r2SCAN+rVV10 predicts that Rb2Ra2O3 (C2/m) has a mean atoms-in-molecules (AIM) basin volume for Rb of 29.2 Å^3, a mean atoms-in-molecules (AIM) basin volume for Ra of 33.7 Å^3 and a mean atoms-in-molecules (AIM) basin volume for O of 18.9 Å^3.
r2SCAN+U gives inverse spinel FeGa2O4 (Imma) an E_form of -2.0 eV atom⁻¹.
r2SCAN+SOC predicts that monoclinic K2SnHfSe4 (P2/m) (+3.38% shear strain between [100] and [010]) has a strain energy Es of 3.176 meV atom⁻¹ and a shear stress σs of 1.066 GPa.
r2SCAN gives Y2Ag4Al3 (Fmmm) an energy width ΔE of the hyperbolic window of 0.00 eV and a mean imaginary dielectric constant ε₂ due to interband transitions at wavelengths of 800 to 2500 nm of 29.
r2SCAN gives hexagonal Nb3PTe3 (P6_3/m) an interband ε2 at 0.5 eV of 42, an interband ε2 at 0.75 eV of 29, an interband ε2 at 1 eV of 28, an interband ε2 at 1.25 eV of 29, an interband ε2 at 1.5 eV of 13 and an interband ε2 at 2 eV of 13.
r2SCAN gives tetragonal TiTa3 (P4/mmm) a density of states at the Fermi level of 1.32 per eV per atom.
r2SCAN predicts that Ba2AgGa7 (P-4m2) has a maximum ρλ over the transport axes of 38.8 ×10⁻¹⁶ Ω m².
LDA gives rhombohedral AlB (R-3m) an average DOS within approximately ±0.2 eV of the Fermi level of 0.192 states/eV per atom and an avg. Fermi velocity vF of 12.94 10⁵ m/s.